First-principles data

Crystal  Space group  Theory  Result
ILuO  P4/nmm  rev-vdW-DF2  cell volume (Z = 2) 136.6 Å³
BTa  Cmcm  r2SCAN  cell volume 90.06 Å³; number of atoms in the cell 8; volume per atom 11.26 Å³
Hf3MgZnZr  I4/mmm  PBEsol  cell volume 495.4 Å³; number of atoms in the cell 24
AgBaSc2Zn  I4mm  AM05  cell volume (Z = 2) 259.9 Å³